* WH [P63/mmc], -1.5% biaxial strain in the (0001) plane: LAK theoretical band gap 0.00 eV
* monoclinic SrGe₄O₉ [C2]: HISS lowest optical phonon at the zone centre (negative if imaginary) 69.56 cm⁻¹
* orthorhombic Na₂CdS₂ [Ibam], (2 1 1) face: r2SCAN+rVV10 surface energy 0.47 J/m²
* cubic Pd₂CuGa [Fm3̄m]: r²SCAN mean Bader basin volume (Pd) 16.1 Å³, mean Bader basin volume (Cu) 11.0 Å³, mean Bader basin volume (Ga) 11.6 Å³
* orthorhombic Al₂Ga₃BP₆ [Pmm2]: GFN1-xTB (tight binding) (remark: without LO-TO splitting) top optical phonon 571 cm⁻¹
* rhombohedral ordered HgSe₀.₇₅Te₀.₂₅ [R3m], biaxially strained by +2.4% in the (112̄0) plane: PBEsol lowest optical phonon at the zone centre (negative if imaginary) 19.05 cm⁻¹
* β-MoB2 [R-3m]: r²SCAN resistivity rise at 300 K 0.46 % per K, resistivity at 77 K 0.67 μΩ cm, resistivity of 8nm wire along best of three axes at 300 K 12 μΩ cm, current weighted mean free path at 300 K 9.6 nm, Drude lifetime at 300 K 13 fs, electronic thermal conductivity by Wiedemann Franz at 300 K 74 W/(m K)
* rhombohedral AlSiPo [R3̄m]: r2SCAN shifted to the HSE06 gap+SOC refractive index at 589 nm (across c) 3.89, refractive index at 589 nm (along c) 3.54
* cubic CsVCl₆ [F4̄3m]: HSE06 theoretical band gap 2.07 eV
* trigonal TlNiScF₆ [P312]: r²SCAN volume 16.8 Å³ per atom
* Ba2Mg4Zn3Ga [P-4m2]: r²SCAN states at the Fermi level 0.56 per eV per atom
* WB₂ deposited on Ge (110): r²SCAN interface energy 1.90 J/m²